| crystal | symmetry | theory | remark | result |
|---|---|---|---|---|
| NaLaAuBi | F-43m, cubic | r2SCAN+rVV10 | - | cell volume (Z = 4) 435.4 Å³ |
| Na2CuPS4 | I-4, tetragonal | DFT-LDA | doubtful: it relaxed to a cell whose proportions differ from the given one's by over 8% | volume of the unit cell (Z = 2) 312.3 Å³ |
| TiPd5Sb | P4/mmm, tetragonal | LAK | - | cell volume V (7 atoms) 125.6 Å³ |
| BeGe2P2 | C2, monoclinic | r2SCAN+rVV10 | - | volume of the conventional unit cell (60 atoms) 1102 Å³; volume per atom 18.37 Å³ |
| GeSi3C4 | R3m | DFT (PBEsol) | - | unit cell volume (hexagonal axes, 24 atoms) 261.9 Å³ |
| Zr6PdSb | Pm-3 | MACE-MPA-0 (machine-learned potential) | - | volume of the conventional unit cell (Z = 1) 168.2 Å³ |
| SrNi2Ge | R-3m, rhombohedral | DFT (r2SCAN) | - | volume of the unit cell (hexagonal axes) 228.4 Å³; number of atoms in the cell 12 |
| HgCdSSe | Cm, monoclinic | BLYP | - | unit cell volume (16 atoms) 484.4 Å³ |
| vanadium pentoxide | Cmmm, orthorhombic | DFT (PBE) | - | unit cell volume 163.2 Å³; number of atoms in the cell 14; volume per atom 11.65 Å³ |
| CdMgTe2 | P3m1, trigonal | DFT (PBE) | - | unit cell volume 140.5 Å³; number of formula units Z 1 |
| MnPd2Pt2 | C2/m, monoclinic | DFT (r2SCAN) | - | conventional cell volume 149.9 Å³; number of atoms in the cell 10 |
| half-Heusler ScRhTe | - | PET-OMAD-S (machine-learned potential) | - | unit cell volume 242.5 Å³; number of formula units Z 4; volume per atom 20.21 Å³ |
| SrCdBi2 | I4/mmm, tetragonal | r2SCAN+rVV10 | - | volume of the conventional unit cell 495.2 Å³; number of atoms in the cell 16 |
| Hf2WRu | P4/mmm | SevenNet-l3i5 (machine-learned potential) | - | cell volume (4 atoms) 71.03 Å³ |
| BaSrZr2O6 | P4/mmm, tetragonal | DFT-LDA | - | volume of the conventional unit cell (10 atoms) 140.7 Å³ |
| Ni2Ga | P63/mmc, hexagonal | DFT-LDA | - | unit cell volume (6 atoms) 66.33 Å³ |